DFT results

Calculations on germanium in P4_32_12 with HSE06 + spin-orbit coupling yield a Seebeck coefficient S (undoped, DOS scattering, 600 K) of -740 μV K⁻¹ and a Seebeck coefficient S (undoped, DOS scattering, 900 K) of -487 μV K⁻¹.